Calculated properties

Task: estimate the r²SCAN result for Tm5Si3C in P63/mcm.
Answer: average interband ε₂ between 800 and 2500 nm 22

Q: What does DD-RSH-CAM give for CsAuICl in Cm?
A: The calculated lowest direct bandgap is 6.894 eV.